1. AgAsO3 (C2/m): r²SCAN unit cell volume 244.0 Å³, number of formula units Z 4, volume per atom 12.20 Å³
2. Ba2PbSe (Cmcm): r2SCAN+rVV10 unit cell volume (Z = 4) 621.1 Å³
3. ZnO (zinc oxide) (R3m): rigid-ion Morse (force field) unit cell volume (hexagonal axes) 209.6 Å³, number of atoms in the cell 18
4. Rb3TlF4 (Pm-3m): r²SCAN unit cell volume 177.0 Å³, number of atoms in the cell 8
5. Ca1 Ge2 Si2 Zr1 (Imm2): PET-OMAD-S (machine-learned potential) unit cell volume 234.1 Å³, number of atoms in the cell 12
6. NaTh$_3$Bi$_2$Sb$_2$ (sodium thorium bismuth antimonide) (R-3m): r2SCAN+rVV10 unit cell volume (hexagonal axes, Z = 3) 807.4 Å³
7. Ca2SbN3 (C2/c): PBEsol unit cell volume 377.3 Å³, number of formula units Z 4, volume per atom 15.72 Å³
8. Al2 Cd1 Mg1 O8 Sc2 (Pm): MACE-MPA-0 (machine-learned potential) unit cell volume 162.6 Å³, number of formula units Z 1
9. RbAgPd$_2$F$_6$ (rubidium silver palladium fluoride) (R32): HSE06 unit cell volume (hexagonal axes, Z = 3) 462.0 Å³
10. Ca$_3$VO$_6$ (calcium vanadium oxide) (R-3): r²SCAN unit cell volume (hexagonal axes) 803.4 Å³, number of atoms in the cell 60, volume per atom 13.39 Å³
11. Cu3 S4 Te1 (Pmn2$_1$): r²SCAN unit cell volume (Z = 2) 316.6 Å³, volume per atom 19.79 Å³
12. intermetallic Mg$_3$La$_3$NiPd$_2$ (P-62m): PET-OMat-S (machine-learned potential) unit cell volume (9 atoms) 212.5 Å³
13. As2 Mg1 O7 Zn1 (C2): PBEsol unit cell volume (44 atoms) 519.3 Å³, volume per atom 11.80 Å³
14. tetragonal CsO$_2$: r²SCAN unit cell volume (Z = 2) 143.5 Å³, volume per atom 23.92 Å³
15. Ca$_6$Sn$_2$O (calcium tin oxide) (P-3m1): r²SCAN unit cell volume (9 atoms) 237.3 Å³
16. intermetallic MgSn$_5$ (P-6m2): r2SCAN+rVV10 unit cell volume (Z = 1) 154.0 Å³
17. Li$_7$VN$_4$ (lithium vanadium nitride) (P-43m): r²SCAN unit cell volume (Z = 1) 109.6 Å³
18. Ba2 N2 O2 W1 (Pnma): r²SCAN unit cell volume (Z = 4) 528.9 Å³
19. Ag1 P1 Si1 (R3m): r2SCAN+D4 unit cell volume (hexagonal axes, Z = 3) 182.9 Å³
20. AlInN2 (Cmmm): PBEsol unit cell volume 336.8 Å³, number of formula units Z 8
21. Ac$_2$NiNpO$_8$ (actinium nickel neptunium oxide) (P-1): r2SCAN+U unit cell volume (Z = 1) 180.0 Å³
22. Hg1 I2 O6 (P3): PBEsol unit cell volume 422.3 Å³, number of formula units Z 3
23. intermetallic FeCo$_2$Pb (Fm-3m): HISS unit cell volume 242.5 Å³, number of formula units Z 4, volume per atom 15.16 Å³
24. Zn$_3$MnS$_4$ (zinc manganese sulfide) (P3m1): r²SCAN unit cell volume (16 atoms) 320.3 Å³